formula, symmetry, functional, result
Am₄Ti₄O₉S₄, "Cm, No. 8", DFT-r2SCAN, energy above hull 32 meV/atom; cohesive energy 6.02 eV/atom; states at Fermi level 0.62 per eV per atom; unenhanced Sommerfeld coefficient 30.9 mJ/(mol K²); density 7.65 g/cm³; formation energy with spin-orbit coupling -2.927 eV/atom
SrCaNi₂P₂, "P3̄m1, No. 164", DFT-r2SCAN, energy above hull 30 meV/atom; cohesive energy 4.31 eV/atom; states at Fermi level 0.66 per eV per atom; unenhanced Sommerfeld coefficient 9.36 mJ/(mol K²); density 4.53 g/cm³